First-principles data

We ran rev-vdW-DF2 on MnBiTe₃ (space group C2/m) and found that its unit cell volume (Z = 4) is 598.4 Å³.